Task: estimate the r2SCAN result for a VP4 contact to c-BN(001).
Answer: interfacial energy per unit area (γ_int) 4.21 J/m^2

Task: estimate the r2SCAN result for Ti3Rh5 on GaN(000-1).
Answer: interfacial energy per unit area (γ_int) 1.66 J/m^2

Q: What does r2SCAN give for a Pd contact to ZnO(0001)?
A: The interfacial energy per unit area (γ_int) is 1.37 J/m^2.

Q: What does r2SCAN give for a Rh3Te2 contact to O-terminated diamond(001)?
A: The interfacial energy per unit area (γ_int) is -1.56 J/m^2.

Q: What does r2SCAN give for a RhSi contact to InGaP2(001)?
A: The interfacial energy per unit area (γ_int) is 1.17 J/m^2.

Q: What does r2SCAN give for a Ta5B6 contact to 3C-SiC(110)?
A: The interfacial energy per unit area (γ_int) is 3.19 J/m^2.

Q: What does r2SCAN give for HfIr3 on Si(110)?
A: The interfacial energy per unit area (γ_int) is -0.26 J/m^2.

Q: What does r2SCAN give for an ErS contact to c-BN(110)?
A: The interfacial energy per unit area (γ_int) is 2.31 J/m^2.

Q: What does r2SCAN give for MoP on β-Ga2O3(-201)?
A: The interfacial energy per unit area (γ_int) is 1.59 J/m^2.

Q: What does r2SCAN give for a PtSn4 contact to AlN(0001)?
A: The interfacial energy per unit area (γ_int) is 1.82 J/m^2.

Task: estimate the r2SCAN result for an IrSi contact to Si(001), with segregated Zr.
Answer: interfacial energy per unit area (γ_int) 0.88 J/m^2

Q: What does r2SCAN give for a Hf2Cu contact to β-Ga2O3(010)?
A: The interfacial energy per unit area (γ_int) is -1.89 J/m^2.

Q: What does r2SCAN give for Ni3Si on AlGaN2(000-1)?
A: The interfacial energy per unit area (γ_int) is 2.16 J/m^2.

Task: estimate the r2SCAN result for Nb5Si3 on Si(001), with segregated Mg.
Answer: interfacial energy per unit area (γ_int) 1.43 J/m^2

Task: estimate the r2SCAN result for Ru on GaP(110).
Answer: interfacial energy per unit area (γ_int) 1.06 J/m^2

Q: What does r2SCAN give for a Pd3Pb contact to Si(111)?
A: The interfacial energy per unit area (γ_int) is -0.12 J/m^2.